DFT results

InGaAlP3 [Imm2] by GFN1-xTB (tight binding) → unit cell volume 277.6 Å³, number of formula units Z 2
BaNbTeO6 [No. 163] by r2SCAN → unit cell volume 289.6 Å³, number of atoms in the cell 18
Mg3Rh3In [No. 166] by r2SCAN → unit cell volume (hexagonal axes, Z = 3) 360.1 Å³, volume per atom 17.15 Å³
SrRu2Ga5 [No. 12] by HSE06 → unit cell volume (Z = 2) 298.3 Å³, volume per atom 18.65 Å³